| compound | space group | theory | result | measured |
|---|---|---|---|---|
| Cu10Ge3 | P63 | r²SCAN | energy above the hull (EAH) 36 meV atom⁻¹; cohesive energy (E_coh) 3.85 eV per atom; density of states at the Fermi level 0.21 per eV per atom; bare linear specific-heat coefficient γb 6.5 mJ/(mol K²); calculated density 8.70 g cm⁻³ | - |
| PtCu2Au | P4/mmm | r²SCAN | energy above the hull (EAH) 5 meV atom⁻¹; cohesive energy (E_coh) 4.35 eV per atom; density of states at the Fermi level 0.27 per eV per atom; bare linear specific-heat coefficient γb 2.52 mJ/(mol K²); calculated density 15.47 g cm⁻³; heat of formation with spin-orbit effects included -0.128 eV per atom | - |
| anti-Th3P4-type Y4Sb3 | - | r2SCAN+rVV10 | energy above the hull (EAH) 34 meV atom⁻¹; cohesive energy (E_coh) 4.89 eV per atom; density of states at the Fermi level 0.62 per eV per atom; bare linear specific-heat coefficient γb 10.22 mJ/(mol K²); calculated density 6.17 g cm⁻³; heat of formation with spin-orbit effects included -1.207 eV per atom | - |
| CaLaMn2O6 | P21/m | r2SCAN+U | energy above the hull (EAH) 0.0 meV atom⁻¹; density of states at the Fermi level 0.13 per eV per atom; bare linear specific-heat coefficient γb 3.1 mJ/(mol K²); calculated density 5.67 g cm⁻³ | La0.5Ca0.5MnO3 (alloy, orthorhombic perovskite, Pnma): density = 5.69 g/cm³ (powder XRD Rietveld) |
| Y2NiAg | P4/mmm | r²SCAN | energy above the hull (EAH) 34 meV atom⁻¹; cohesive energy (E_coh) 4.25 eV per atom; density of states at the Fermi level 0.77 per eV per atom; bare linear specific-heat coefficient γb 7.28 mJ/(mol K²); calculated density 6.67 g cm⁻³ | - |
| YHfGa6 | P4/mmm | r²SCAN | energy above the hull (EAH) 41 meV atom⁻¹; cohesive energy (E_coh) 3.90 eV per atom; density of states at the Fermi level 0.26 per eV per atom; bare linear specific-heat coefficient γb 4.88 mJ/(mol K²); calculated density 7.95 g cm⁻³; heat of formation with spin-orbit effects included -0.458 eV per atom | - |
| Sc3Rh5 | Cmmm | r²SCAN | energy above the hull (EAH) 43 meV atom⁻¹; cohesive energy (E_coh) 5.73 eV per atom; density of states at the Fermi level 0.75 per eV per atom; bare linear specific-heat coefficient γb 14.08 mJ/(mol K²); calculated density 8.61 g cm⁻³ | - |
| Hf2Zr3Fe2 | C2/m | r²SCAN | energy above the hull (EAH) 126 meV atom⁻¹; cohesive energy (E_coh) 5.59 eV per atom; density of states at the Fermi level 1.01 per eV per atom; bare linear specific-heat coefficient γb 16.66 mJ/(mol K²); calculated density 9.09 g cm⁻³; heat of formation with spin-orbit effects included 0.000 eV per atom | - |
| Ba2Ga4Al | P21/m | r²SCAN | energy above the hull (EAH) 116 meV atom⁻¹; cohesive energy (E_coh) 3.13 eV per atom; density of states at the Fermi level 0.38 per eV per atom; bare linear specific-heat coefficient γb 6.23 mJ/(mol K²); calculated density 5.36 g cm⁻³ | - |
| Fe3Ni12Ga | P4/mmm | r²SCAN | energy above the hull (EAH) 0.0 meV atom⁻¹; cohesive energy (E_coh) 4.71 eV per atom; density of states at the Fermi level 0.53 per eV per atom; bare linear specific-heat coefficient γb 19.8 mJ/(mol K²); calculated density 8.96 g cm⁻³ | - |
| Y2MgCo | P4/mmm | r²SCAN | energy above the hull (EAH) 0.0 meV atom⁻¹; cohesive energy (E_coh) 3.81 eV per atom; density of states at the Fermi level 0.36 per eV per atom; bare linear specific-heat coefficient γb 3.40 mJ/(mol K²); calculated density 4.52 g cm⁻³ | - |
| CoRh5Zn4 | P4/mmm | r²SCAN | energy above the hull (EAH) 4 meV atom⁻¹; cohesive energy (E_coh) 4.13 eV per atom; density of states at the Fermi level 0.47 per eV per atom; bare linear specific-heat coefficient γb 11.1 mJ/(mol K²); calculated density 10.46 g cm⁻³ | - |
| TiAs2 | I4/mcm | r²SCAN | energy above the hull (EAH) 51 meV atom⁻¹; cohesive energy (E_coh) 4.13 eV per atom; density of states at the Fermi level 0.21 per eV per atom; bare linear specific-heat coefficient γb 1.53 mJ/(mol K²); calculated density 6.29 g cm⁻³ | - |
| La5Y7 | C2/m | r²SCAN | energy above the hull (EAH) 13 meV atom⁻¹; cohesive energy (E_coh) 4.03 eV per atom; density of states at the Fermi level 1.08 per eV per atom; bare linear specific-heat coefficient γb 30.5 mJ/(mol K²); calculated density 5.15 g cm⁻³ | - |
| Ba2BiCoO6 | I4/mmm | r²SCAN | energy above the hull (EAH) 70 meV atom⁻¹; cohesive energy (E_coh) 4.77 eV per atom; density of states at the Fermi level 0.005 per eV per atom; bare linear specific-heat coefficient γb 0.12 mJ/(mol K²); calculated density 7.49 g cm⁻³; heat of formation with spin-orbit effects included -1.908 eV per atom | - |
| LaMg11Rh | C2/m | r²SCAN | energy above the hull (EAH) 29 meV atom⁻¹; cohesive energy (E_coh) 2.32 eV per atom; density of states at the Fermi level 0.53 per eV per atom; bare linear specific-heat coefficient γb 16.4 mJ/(mol K²); calculated density 2.88 g cm⁻³ | - |
| CaSc5Al3 | P63/mcm | r²SCAN | energy above the hull (EAH) 59 meV atom⁻¹; cohesive energy (E_coh) 3.96 eV per atom; density of states at the Fermi level 0.73 per eV per atom; bare linear specific-heat coefficient γb 15.57 mJ/(mol K²); calculated density 2.86 g cm⁻³ | - |
| CsNiP | P-1 | r2SCAN+rVV10 | energy above the hull (EAH) 0.0 meV atom⁻¹; cohesive energy (E_coh) 3.60 eV per atom; density of states at the Fermi level 0.46 per eV per atom; bare linear specific-heat coefficient γb 3.27 mJ/(mol K²); calculated density 4.11 g cm⁻³ | - |
| TiNb2Rh9 | P4/mmm | r²SCAN | energy above the hull (EAH) 0.0 meV atom⁻¹; cohesive energy (E_coh) 6.15 eV per atom; density of states at the Fermi level 0.53 per eV per atom; bare linear specific-heat coefficient γb 15.1 mJ/(mol K²); calculated density 11.24 g cm⁻³ | - |
| Y6Bi5Se | C2/m | r2SCAN+rVV10 | energy above the hull (EAH) 5 meV atom⁻¹; cohesive energy (E_coh) 4.74 eV per atom; density of states at the Fermi level 0.20 per eV per atom; bare linear specific-heat coefficient γb 5.8 mJ/(mol K²); calculated density 7.67 g cm⁻³; heat of formation with spin-orbit effects included -1.268 eV per atom | - |
| NiPt3Ge | Pnma | r²SCAN | energy above the hull (EAH) 63 meV atom⁻¹; cohesive energy (E_coh) 5.36 eV per atom; density of states at the Fermi level 0.57 per eV per atom; bare linear specific-heat coefficient γb 6.70 mJ/(mol K²); calculated density 16.45 g cm⁻³; heat of formation with spin-orbit effects included -0.220 eV per atom | - |
| CaCo2SiAs | I4mm | r²SCAN | energy above the hull (EAH) 122 meV atom⁻¹; cohesive energy (E_coh) 4.40 eV per atom; density of states at the Fermi level 0.48 per eV per atom; bare linear specific-heat coefficient γb 5.70 mJ/(mol K²); calculated density 5.64 g cm⁻³ | - |
| La12Co2Ir5 | C2/m | r²SCAN | energy above the hull (EAH) 70 meV atom⁻¹; cohesive energy (E_coh) 5.35 eV per atom; density of states at the Fermi level 0.80 per eV per atom; bare linear specific-heat coefficient γb 35.7 mJ/(mol K²); calculated density 8.28 g cm⁻³; heat of formation with spin-orbit effects included -0.472 eV per atom | - |
| K3LiZn2F9 | P-3m1 | r²SCAN | energy above the hull (EAH) 0.0 meV atom⁻¹; cohesive energy (E_coh) 3.74 eV per atom; density of states at the Fermi level 0.19 per eV per atom; bare linear specific-heat coefficient γb 6.6 mJ/(mol K²); calculated density 3.71 g cm⁻³ | - |
| Mg8Ni2Ir | C2/m | r²SCAN | energy above the hull (EAH) 78 meV atom⁻¹; cohesive energy (E_coh) 2.86 eV per atom; density of states at the Fermi level 0.38 per eV per atom; bare linear specific-heat coefficient γb 9.8 mJ/(mol K²); calculated density 4.46 g cm⁻³; heat of formation with spin-orbit effects included -0.119 eV per atom | - |
| LaCoIr | C2/m | r²SCAN | energy above the hull (EAH) 109 meV atom⁻¹; cohesive energy (E_coh) 5.68 eV per atom; density of states at the Fermi level 0.47 per eV per atom; bare linear specific-heat coefficient γb 3.36 mJ/(mol K²); calculated density 11.92 g cm⁻³; heat of formation with spin-orbit effects included -0.416 eV per atom | - |
| Sc3TiCu2 | P4mm | r²SCAN | energy above the hull (EAH) 104 meV atom⁻¹; cohesive energy (E_coh) 4.18 eV per atom; density of states at the Fermi level 0.75 per eV per atom; bare linear specific-heat coefficient γb 10.68 mJ/(mol K²); calculated density 4.59 g cm⁻³ | - |
| Fr3AuPo | P63/m | r2SCAN+rVV10 | energy above the hull (EAH) 15 meV atom⁻¹; density of states at the Fermi level 0.15 per eV per atom; bare linear specific-heat coefficient γb 1.80 mJ/(mol K²); calculated density 7.18 g cm⁻³; heat of formation with spin-orbit effects included -0.702 eV per atom | - |
| Ni12Sn3As | P4/mmm | r²SCAN | energy above the hull (EAH) 22 meV atom⁻¹; cohesive energy (E_coh) 4.41 eV per atom; density of states at the Fermi level 0.35 per eV per atom; bare linear specific-heat coefficient γb 13.0 mJ/(mol K²); calculated density 9.66 g cm⁻³; heat of formation with spin-orbit effects included -0.129 eV per atom | - |
| Mn2FeS4 | Imma | r²SCAN | energy above the hull (EAH) 63 meV atom⁻¹; cohesive energy (E_coh) 4.09 eV per atom; density of states at the Fermi level 0.27 per eV per atom; bare linear specific-heat coefficient γb 4.34 mJ/(mol K²); calculated density 3.76 g cm⁻³ | - |
| La7AsN5 | Cmcm | r²SCAN | energy above the hull (EAH) 9 meV atom⁻¹; cohesive energy (E_coh) 5.64 eV per atom; density of states at the Fermi level 0.28 per eV per atom; bare linear specific-heat coefficient γb 8.7 mJ/(mol K²); calculated density 6.81 g cm⁻³ | - |
| Pt3CuB | R-3m | r²SCAN | energy above the hull (EAH) 14 meV atom⁻¹; cohesive energy (E_coh) 5.66 eV per atom; density of states at the Fermi level 0.48 per eV per atom; bare linear specific-heat coefficient γb 5.65 mJ/(mol K²); calculated density 15.84 g cm⁻³; heat of formation with spin-orbit effects included -0.207 eV per atom | - |